Simulation summary

Ti7MoN8 (#225), (100) face
functional: RPBE
adsorption energy of CO by RPBE: -1.301 eV